First-principles data

Task: estimate the DFT-HSE06 result for Lu1 S2 Tl1 in P-3m1.
Answer: unit cell volume (Z = 1) 102.7 Å³

Task: estimate the PET-OMat-S (machine-learned potential) result for La2 O2 Zn1 in I4/mmm.
Answer: volume of the unit cell (10 atoms) 222.3 Å³

Q: What does r2SCAN+U give for Mn1 O12 Sr4 Ti3 in Im-3m?
A: The unit-cell volume (Z = 2) is 467.6 Å³.

Task: estimate the DFT (LDA) result for Y3LuPt4Sb4 in P-43m.
Answer: unit cell volume 268.5 Å³ and number of formula units Z 1

Task: estimate the DFT-r2SCAN result for KAu3Sn3 in Pmmn.
Answer: volume of the unit cell (Z = 2) 340.6 Å³

Q: What does DFT-r2SCAN give for I6 In1 Pb1 Sc1 in P312?
A: The unit cell volume (Z = 1) is 398.6 Å³ and the volume per atom is 44.28 Å³.

Task: estimate the MACE-MPA-0+D3(BJ) (machine-learned potential) result for Br2 Cl3 I1 Rb2 S1 in Fmm2.
Answer: unit cell volume (Z = 4) 1127 Å³

Q: What does DFT-r2SCAN give for Ga1 Rh2 Th2 in Immm?
A: The conventional cell volume is 213.0 Å³, the number of atoms in the cell is 10 and the volume per atom is 21.30 Å³.

Q: What does DFT-PBEsol give for As1 Ba2 Bi1 Sn1 in Cmc2_1?
A: The volume of the conventional unit cell is 725.6 Å³ and the number of atoms in the cell is 20.

Task: estimate the DFT-HSE06 result for KAg2PS4 in I-42m.
Answer: unit cell volume (Z = 2) 371.8 Å³

Q: What does PET-OMat-S (machine-learned potential) give for C1 Ga3 N3 Sn1 in Pm?
A: The unit-cell volume (8 atoms) is 103.9 Å³.

Q: What does MACE-MPA-0 (machine-learned potential) give for Y3AuZn2Ga3 in P-62m?
A: The unit cell volume is 184.7 Å³ and the number of atoms in the cell is 9.

Q: What does DFT-PBE give for Cl1 Hg1 Li1 O1 in Pmma?
A: The unit cell volume (16 atoms) is 303.7 Å³ and the volume per atom is 18.98 Å³.

Q: What does r2SCAN+rVV10 give for Na2 S4 Sn1 Te1 in I-4?
A: The cell volume V is 387.4 Å³, the number of formula units Z is 2 and the volume per atom is 24.21 Å³.

Q: What does HSE03 give for copper silver sulfide in P6_3/mmc?
A: The unit-cell volume is 100.8 Å³ and the number of atoms in the cell is 6.

Q: What does optB88-vdW give for Na1 P1 Pt1 S4 in I4/mcm?
A: The cell volume (Z = 4) is 658.2 Å³.

Task: estimate the DFT-r2SCAN result for Li5SiN3 in C2/c.
Answer: conventional cell volume 305.3 Å³ and number of formula units Z 4

Q: What does PET-OMat-S (machine-learned potential) give for Bi1 Cs2 Mg2 Sb1 in P4mm?
A: The unit-cell volume is 232.5 Å³ and the number of atoms in the cell is 6.

Q: What does PET-OMAD-S (machine-learned potential) give for Ag1 Br2 K1 in P-3m1?
A: The conventional cell volume (Z = 1) is 112.3 Å³.

Q: What does DFT-r2SCAN give for Cu1 H2 Zr2 in I4/mmm?
A: The unit cell volume is 124.7 Å³ and the number of formula units Z is 2.

Q: What does DFT-r2SCAN give for BePb4SSe4 in R3m?
A: The unit cell volume (hexagonal axes, 30 atoms) is 967.9 Å³.

Task: estimate the MACE-MPA-0 (machine-learned potential) result for NiPd7B4 in Cm.
Answer: cell volume (Z = 2) 305.6 Å³ and volume per atom 12.73 Å³

Task: estimate the DFT-r2SCAN result for Li3 Si2 Zn1 in R3m.
Answer: volume of the conventional unit cell (hexagonal axes) 295.0 Å³ and number of atoms in the cell 18

Task: estimate the rVV10 result for Ge1 S1 Se1 in P-3m1.
Answer: volume of the conventional unit cell (6 atoms) 132.9 Å³